Formula	Space group	System	Theory	Remark	Result	expt.
orthorhombic Ba₂YBi₂	Ibam, no. 72	-	r2SCAN+rVV10	-	avg. Bader charge (Ba) 1.24 e; avg. Bader charge (Y) 1.32 e; avg. Bader charge (Bi) -1.90 e	-
monoclinic La₂PdAu₂	C2/m, no. 12	-	DFT-r2SCAN	-	cell volume per atom 25.1 Å3/atom	-
cubic Na₄Al₃Si₃O₁₂Cl	P4̄3n, no. 218	-	DFT-r2SCAN	-	dE_g/dP 68.3 meV/GPa; theoretical slope of Eg versus the natural logarithm of volume -4.04 eV; theoretical derivative of the smallest direct gap with respect to ln V -4.04 eV; K 59.2 GPa	bulk modulus = 52 GPa (sodalite, single crystal, K' assumed 4, DAC single-crystal XRD)
monoclinic Tl₄SnSe₄	P2₁/c, no. 14	-	r2SCAN+rVV10	-	number of electrons in occupied 4p states per Se atom 4.5; mean energy of the filled selenium 4p states measured from the valence band edge -1.98 eV	-
BaMnNpO5	C2/c	-	r2SCAN+U	-	theoretical Eg 1.38 eV	-
rhombohedral barium zirconate	R3̄c, no. 167	Zr on the Ba site	r2SCAN with HSE06 band edges	further charges may be stable	emission linewidth at 300 K for hole capture by the +1 charge state 0.61 eV	-
tetragonal TbCo₄B₄	P4₂/nmc, no. 137	-	DFT-r2SCAN	metallic, and in good metals electrons carry most of the heat	B/G 2.02; P-wave velocity VP 6.83 km s⁻¹; transverse acoustic velocity 3.73 km s⁻¹; Debye-averaged speed of sound 4.16 km s⁻¹; Debye temperature 582 K; glass limit of κ_lat 1.8 W/(m·K)	-
rhombohedral Ca₂Mg(BO₃)₂	R3̄m, no. 166	-	DFT-r2SCAN	-	cell volume per atom 10.5 Å3/atom	-
cubic Ni₃Sb	Pm3̄n, no. 223	neutral interstitial O atom, 32-atom cell	DFT-r2SCAN	-	largest displacement of a host atom 0.526 Å	-
orthorhombic Y₃Pd₂Ag₂	Cmmm, no. 65	-	DFT-r2SCAN	-	R at λ = 450 nm 40 %; R at λ = 550 nm 45 %; R at λ = 633 nm 52 %; R at λ = 650 nm 53 %	-
cubic Ti₂NbV(110) slab	Fm3̄m, no. 225	-	DFT-r2SCAN	-	vacuum work function 4.12 eV	-
amorphous Hf62Si38 oxynitride with 50% N	-	-	r2SCAN+rVV10	a learned potential made the glass; this method failed its lab check; its conductivities tend to be low	κAF(100 K) 0.314 W/(m·K); κAF(150 K) 0.430 W/(m·K); κAF(200 K) 0.523 W/(m·K); κAF(250 K) 0.596 W/(m·K); κAF(400 K) 0.725 W/(m·K); κAF(500 K) 0.770 W/(m·K)	-